Within PBEsol, Nb2SrO6 [P-31m] is found to have a volume of the unit cell of 127.8 Å³, a number of atoms in the cell of 9 and a volume per atom of 14.20 Å³.
Within r²SCAN+rVV10, Al2SrS4 [Cccm] is found to have a conventional cell volume (Z = 4) of 650.7 Å³.
Within GFN1-xTB (tight binding), CoSi [Pnma] (remark: doubtful: it relaxed to a cell whose proportions differ from the given one's by over 8%) is found to have a unit cell volume of 100.6 Å³ and a number of formula units Z of 4.
Within r2SCAN, C15 Be2Nb is found to have a volume of the unit cell (Z = 8) of 278.6 Å³ and a volume per atom of 11.61 Å³.
Within MS-B86bl, MgPbSSe [P4/mmm] is found to have a volume of the conventional unit cell (4 atoms) of 98.34 Å³.
Within PBEsol, AlFeHf2 [P4/mmm] is found to have a unit-cell volume (Z = 1) of 66.96 Å³.
Within r2SCAN, Pd4Pt3P2 [P-1] is found to have a conventional cell volume of 139.8 Å³ and a number of formula units Z of 1.
Within r²SCANh, HgCu2SiS4 [I-42m] is found to have a volume of the conventional unit cell of 307.2 Å³ and a number of formula units Z of 2.
Within r²SCAN+rVV10, BaB4 [I4/mmm] is found to have a conventional cell volume of 409.8 Å³, a number of atoms in the cell of 30 and a volume per atom of 13.66 Å³.
Within r2SCAN, Al3Sc5 [I4/mmm] is found to have a conventional cell volume of 329.8 Å³ and a number of atoms in the cell of 16.
Within SevenNet-l3i5 (machine-learned potential), NbSiC2 [P6_3mc] is found to have a unit cell volume (Z = 2) of 99.33 Å³.
Within r2SCAN, CaLaMg14 [P-6m2] is found to have a cell volume of 403.0 Å³, a number of atoms in the cell of 16 and a volume per atom of 25.19 Å³.
TaNb3As2P2 [Cm] was studied in PBEsol, where its volume of the conventional unit cell equals 261.3 Å³ and its number of atoms in the cell equals 16.
Hf3GeO8 [I-42m] was studied in HSE06, where its conventional cell volume (Z = 2) equals 259.0 Å³.
Cu2ScGeP [I4mm] was studied in MS-B86bl, where its unit cell volume equals 149.5 Å³ and its number of formula units Z equals 2.
Au2Ag2SnBi [I4mm] was studied in r2SCAN, where its cell volume V (Z = 2) equals 255.1 Å³.
Ga2CuAsTe2 [Cm] was studied in r²SCAN+rVV10, where its unit cell volume equals 305.6 Å³, its number of formula units Z equals 2 and its volume per atom equals 25.47 Å³.
Within r2SCAN, ScMn2TlSe4 [P-3m1] is found to have a volume of the conventional unit cell (Z = 1) of 205.8 Å³.
GaCr2B [P6_3/mmc] was studied in PET-OMat-S (machine-learned potential), where its unit cell volume (Z = 2) equals 92.47 Å³.
Fe5B2 [C2/c] was studied in r2SCAN, where its unit-cell volume (Z = 4) equals 273.6 Å³.
InCaN [Cmcm] was studied in r²SCAN+rVV10, where its volume of the conventional unit cell (Z = 4) equals 211.8 Å³.
Within r2SCAN, GeV2O4 [Fd-3m] is found to have a unit-cell volume of 592.5 Å³ and a number of atoms in the cell of 56.
VCrLiF6 [P-31c] was studied in r2SCAN, where its volume of the conventional unit cell (18 atoms) equals 193.7 Å³.
Ga2Ag2LaSr [P-3m1] was studied in r2SCAN, where its conventional cell volume equals 151.6 Å³ and its number of formula units Z equals 1.
Within PBEsol, ZnHgTe2 [P3m1] is found to have a unit-cell volume (4 atoms) of 124.2 Å³.
Within r2SCAN, Zn4Pd3Mn [P4/mmm] is found to have a cell volume V of 112.9 Å³ and a number of atoms in the cell of 8.
TeI2 [P4_2/mnm] was studied in LDA, where its cell volume (6 atoms) equals 261.3 Å³ and its volume per atom equals 43.55 Å³.
NbTaK2O6 [Fm-3m] was studied in PBE, where its volume of the unit cell equals 522.5 Å³ and its number of formula units Z equals 4.
CrB-type YGe [Cmcm] was studied in HSE06, where its cell volume V equals 181.0 Å³, its number of atoms in the cell equals 8 and its volume per atom equals 22.62 Å³.
Within r2SCAN, Hf6O [R-3] is found to have a cell volume (hexagonal axes) of 406.6 Å³ and a number of atoms in the cell of 21.
Be3GePN5 [C2] was studied in r2SCAN, where its volume of the conventional unit cell (40 atoms) equals 333.6 Å³.
Within PET-OMAD-S (machine-learned potential), AlIn3N4 [R3m] is found to have a unit cell volume (hexagonal axes) of 341.4 Å³, a number of atoms in the cell of 24 and a volume per atom of 14.22 Å³.